formula	space group	case	functional	remark	(+1/0) level relative to the valence band maximum [eV]	(+1/0) level's depth below the conduction band minimum [eV]
Ru2Si3	Pbcn	As on Si's site, site 8d at 0.13 0.4 0.4	r²SCAN with HSE06 band edges	further charges may be stable	1.09	0.01